Simulation summary

| Compound | Symmetry | Method | Average LO phonon energy [meV] |
|---|---|---|---|
| orthorhombic TiMgN2 | No. 62 | r2SCAN meta-GGA | 69 |
| MgZnSi2P4 | I-4 | r2SCAN meta-GGA | 52 |
| orthorhombic AuAgBa4O6 | No. 63 | r2SCAN meta-GGA | 37 |
| tetragonal BiYOS2 | No. 129 | r2SCAN+rVV10 and r2SCAN | 31 |